Computed values

tetragonal Zr₅Te₄(110) on cubic TmTl(110)
functional: r2SCAN+rVV10
work of separation (WoS): 1.35 J/m2
minimum atom–atom distance between film and substrate: 3.05 angstrom
junction contact potential: -0.273 eV